Simulation summary

* Mg2Cd2HgTe5 (space group #5), neutral antisite Hg on the Cd sublattice, 30-atom cell: DFT (PBEsol) theoretical largest gap near E_F 0.904 eV, theoretical E_LUMO − E_HOMO 0.904 eV